Task: estimate the PBE result for trigonal CrOF$_2$ in P3$_1$12, no. 151.
Answer: magnetic moment 0.00 μB/formula unit

Task: estimate the r2SCAN result for monoclinic Cr$_8$Co$_6$PdPt in P2/m, no. 10 (remark: another spin order may be lower).
Answer: magnetic moment 26.21 μB/formula unit

Q: What does r²SCAN+U give for Ba2CoPtO6 in Amm2 (remark: the magnetic order is undecided)?
A: The magnetic moment is 5.0 μB/formula unit.

Task: estimate the r2SCAN result for orthorhombic LaZnO$_2$ in Amm2, no. 38.
Answer: magnetic moment 0.00 μB/formula unit

Task: estimate the HSE06 result for SrZnF4 in I41/a.
Answer: magnetic moment 0.00 μB/formula unit

Task: estimate the r2SCAN result for α-lanthanum disulfide.
Answer: magnetic moment 0.00 μB/formula unit

Q: What does r²SCAN+rVV10 give for rhombohedral InPaO$_3$ in R3m, no. 160?
A: The magnetic moment is 0.00 μB/formula unit.

Task: estimate the r2SCAN result for hexagonal Sc$_3$P$_2$Te in P6$_3$/mmc, no. 194.
Answer: magnetic moment 0.00 μB/formula unit

Q: What does r2SCAN give for monoclinic FrPuSbO$_6$ in C2/m, no. 12?
A: The magnetic moment is 2.00 μB/formula unit.

Q: What does PBEsol give for Pt4Ni5 in C2/m?
A: The magnetic moment is 4.69 μB/formula unit.

Task: estimate the PBEsol result for orthorhombic silver iodate (AgIO$_3$) in P2$_1$2$_1$2$_1$, no. 19.
Answer: magnetic moment 0.00 μB/formula unit

Q: What does r2SCAN give for rhombohedral Gd$_3$BiRh$_4$O$_{14}$ in R$\bar{3}$m, no. 166?
A: The magnetic moment is 23.36 μB/formula unit.